With DFT (r2SCAN), we obtain for Y2FeZnC (space group P4/mmm) a B_0 of 95 GPa. With hybrid DFT (HSE06), we obtain for C15H15N3O5Zn (space group P-1) a calculated smallest direct gap of 4.03 eV and a calculated E_g (with SOC) of 4.00 eV. With PBEsol+DMFT, we obtain for NbV2C (space group Cmcm) a maximum PM-phase persistent d-shell moment of 0.094 μB, a maximum short-time (τ = 0) d-shell moment of 1.786 μB and a mass enhancement factor of 1.189. With r2SCAN+rVV10, we obtain for Fm-3m NdTe(100) on Fm-3m SrO(100) a shortest nearest-neighbour distance across the interface of 2.25 angstrom and an interface dipole potential step ΔV of 2.13 eV. Calculations on LaAlO3(11−20) (rhombohedral perovskite structure) covered by RuAl(110) with r2SCAN+rVV10 (remark: this method failed a lab check: a work of adhesion's change between two substrates) yield a work of interfacial separation per unit area of 1.65 J m-2, a min(W_sep, 2γ_metal) of 1.65 J m-2 and a contact angle of 113 °. With r2SCAN + spin-orbit coupling, we obtain for holes in SrCaTi2O6 (space group Pmc21) a maximum PF/τ at 300 K of 30 ×10¹⁰ W/(m K² s), a maximum PF/τ at 600 K of 53 ×10¹⁰ W/(m K² s) and a maximum PF/τ at 900 K of 63 ×10¹⁰ W/(m K² s). With DFT (r2SCAN), we obtain for SrNi6Ga4 (space group P-6m2) an ω_p of 3.45 eV, a Fermi-surface rms average of v_F of 3.32 ×10⁵ m/s, a resistivity–mean free path product (ρλ) of 16.4 ×10⁻¹⁶ Ω m², a lowest plasma frequency ω_p of 3.15 eV, a highest plasma frequency ω_p in any direction of 3.59 eV and a ρλ product along the best axis of 16.1 ×10⁻¹⁶ Ω m². Calculations on Bi2VSbO8 (space group I-4) with DFT (r2SCAN) yield a crystallographic density D_x of 7.524 g/cc, an average nearest-neighbour interatomic distance of 1.909 angstrom, a cell parameter a of 5.244 angstrom, a lattice constant c of 11.54 angstrom, a mean interatomic distance between vanadium and its 4 nearest neighbouring atoms of 1.732 angstrom and a mean interatomic distance between antimony and its 4 nearest neighbouring atoms of 1.888 angstrom. Calculations on HgB4N4 (space group P-6m2) with DFT (r2SCAN) yield a crystallographic density D_x of 4.79 g/cc, a formation energy ΔE_cp relative to the most competing phases of 39 meV/atom, a cohesion energy of 6.12 eV atom⁻¹ and a DOS at E_F of 0.05 per eV per atom. Calculations on ZnMnSn2O6 (space group R3) with r2SCAN+U shifted to the HSE06 gap yield an ordinary index n_o at 589 nm (E ⊥ c) of 2.05 and a RI at 589 nm (along c) of 2.00. With r2SCAN with HSE06 band edges, we obtain for Mg on the Al site in Ag2Al2TeS3 (space group C2) (growth conditions giving the lowest defect formation energy) (remark: further charges may be stable) a formation energy with the Fermi level at midgap of 0.86 eV. Calculations on Nb2Te (space group P4/nmm) with r2SCAN+D4 yield a sliding energy barrier of 4.97 meV Å⁻² and a sliding energy barrier (higher value if there are two interlayer gaps) of 4.97 meV Å⁻². With r2SCAN+U+rVV10, we obtain for KTlFe2Br8 (space group P-1) a largest on-site spin moment (sphere-integrated) of 3.89 μB. With r2SCAN shifted to the HSE06 gap, we obtain for α-Li3N a calculated offset of the absorption onset above the band gap of 0.25 eV, a direct absorption onset at α = 10 μm⁻¹ of 2.85 eV, an α_dir(589 nm) of 0.00 per μm and a photovoltaic efficiency limit of a 0.5 μm film from direct optical transitions of 14.9 %. Calculations on the LiOH(001) [P4/nmm]/NaH(100) [Fm-3m] interface, coincidence cell 2 with r2SCAN+rVV10 yield an interface separation energy of 0.389 J m-2, a shortest nearest-neighbour distance across the interface of 1.52 angstrom and an interface dipole potential step ΔV of -1.15 eV. Calculations on La2AgZn3Ga4 (space group P-4m2) with DFT (r2SCAN) yield a nearest-neighbour bond length d(Zn–Ga) of 2.47 angstrom, a nearest-neighbour bond length d(Ag–Ga) of 2.60 angstrom and a nearest-neighbour bond length d(La–Zn) of 3.30 angstrom.